Q: What does DFT-r2SCAN give for neutral V<sub>Hf</sub> (next to 1 N and 2 O) in Hf<sub>4</sub>NO in P-1 (36-atom simulation cell)?
A: The DOS near E<sub>F</sub> (about ±0.4 eV) is 0.475 states/eV per atom.

Task: estimate the DFT-r2SCAN result for neutral V<sub>O</sub> (next to 2 Bi and 1 Pt) in Bi<sub>2</sub>PtNiO<sub>8</sub> in P2/m (24-atom simulation cell).
Answer: DOS near E<sub>F</sub> (about ±0.4 eV) 0.241 states/eV per atom, spin polarization near the Fermi level -0.10 %, net magnetic moment of the simulation cell (spin only) 3.405 μ_B and maximum local spin moment 1.604 μ_B

Task: estimate the DFT-PBEsol result for Pd<sub>3</sub>CoTi<sub>8</sub> in P4/mmm ((110) biaxial strain, ε = +3%).
Answer: DOS near E<sub>F</sub> (about ±0.4 eV) 0.873 states/eV per atom, spin polarization near the Fermi level -0.48 %, total energy per atom referenced to zero strain 17.04 meV per atom and average in-plane normal stress (+ tensile, − compressive) 5.941 GPa

Q: What does rMS-RPBEl give for Nb<sub>4</sub>TiTaGe<sub>4</sub> in P4/m?
A: The DOS near E<sub>F</sub> (about ±0.4 eV) is 0.498 states/eV per atom.

Q: What does DFT-r2SCAN give for Ba2Ca4Bi3F2 in I4/mmm?
A: The DOS near E<sub>F</sub> (about ±0.4 eV) is 0.528 states/eV per atom.

Task: estimate the MS-PBEl result for Ni<sub>2</sub>CaGeSi in P4/nmm.
Answer: DOS near E<sub>F</sub> (about ±0.4 eV) 0.549 states/eV per atom

Q: What does vdW-DF-C09 give for AuCuNi<sub>2</sub>S<sub>8</sub> in C2/m?
A: The DOS near E<sub>F</sub> (about ±0.4 eV) is 0.445 states/eV per atom.

Task: estimate the DFT-HSE06 result for CuAg<sub>8</sub>Sb<sub>3</sub> in P3m1 (remark: doubtful).
Answer: DOS near E<sub>F</sub> (about ±0.4 eV) 0.296 states/eV per atom

Q: What does HSE12 give for RhSn2 in Cmce (+1% uniaxial strain along [100]) (remark: doubtful: the average over energy may be far from the value at the Fermi level itself, and can even change the other way)?
A: The DOS near E<sub>F</sub> (about ±0.4 eV) is 0.264 states/eV per atom.

Q: What does HSE03 give for Ag<sub>2</sub>Mg<sub>4</sub>Ca in P4<sub>2</sub>/mnm?
A: The DOS near E<sub>F</sub> (about ±0.4 eV) is 0.342 states/eV per atom.

Q: What does r2SCAN+rVV10 give for GaPd<sub>14</sub>V in P4/mmm?
A: The DOS near E<sub>F</sub> (about ±0.4 eV) is 1.065 states/eV per atom.

Q: What does r2SCAN+SOC give for Au<sub>Cu</sub> in Cu<sub>2</sub>SrO<sub>3</sub> in Cmmm (1 of 12 replaced)?
A: The DOS near E<sub>F</sub> (about ±0.4 eV) is 0.292 states/eV per atom.